First-principles data

Crystal & Space group & Case & Theory & Remark & Seebeck coefficient at 600 K (doping 1e+18 per cm³) [μV/K] & Seebeck coefficient at 600 K (doping 1e+19 per cm³) [μV/K] & Seebeck coefficient at 600 K (doping 1e+20 per cm³) [μV/K] & Seebeck coefficient at 600 K (doping 1e+21 per cm³) [μV/K] \\
\hline
HgCdS2 & P-4m2 & p-type conduction & r2SCAN + SOC & The undoped crystal's own electrons and holes change the coefficient by 10 μV/K or more up to 10¹⁸ per cm³ at 600 K and up to 10¹⁹ at 900 K, and the second set's often at heavier doping and lower temperature too. Those values, of which some even have their sign reversed, hang on the gap, and on giving electrons and holes the same relaxation time. r2SCAN usually makes a gap too narrow. HSE06 gives these bands a gap of 1.22 eV & 656 & 479 & 284 & 113 \\